DFT results

formula	symmetry	method	remark	total magnetic moment [μB per formula unit]
Rh3Cu5	Cmmm	r2SCAN meta-GGA	-	2.26
LiCuV2O4	Imma	r2SCAN meta-GGA	another spin order may be lower	0.74
tetragonal TiCdAl$_2$	P4/mmm, tetragonal	r2SCAN meta-GGA	-	0.00
triclinic Ca$_2$(Se$_2$O$_5$)(SeO$_3$)	P-1, triclinic	r2SCAN+rVV10	-	0.00
orthorhombic PuSi (plutonium monosilicide)	Pnma, orthorhombic	HSE06 hybrid DFT	-	5.88
tetragonal Cs$_2$InBr$_3$F$_2$	P4/mmm, tetragonal	r2SCAN+rVV10	-	0.00
orthorhombic Cs$_2$BeTe$_2$	Ibam, orthorhombic	r2SCAN+rVV10	-	0.00
rhombohedral KCe$_2$FeO$_6$	R-3, rhombohedral	PBEsol+SOC	doubtful: the run may have ended in a false, metastable or unconverged electronic or spin state; another spin order may be lower	1.03